| Formula | Symmetry | Theory | Result |
|---|---|---|---|
| tetragonal BaRuAs | P4/nmm | DFT-HSE06 | volume of the conventional unit cell 173.2 Å³; number of formula units Z 2 |
| monoclinic In2Cr2O7 | Cc | DFT-r2SCAN | volume of the conventional unit cell 474.3 Å³; number of atoms in the cell 44 |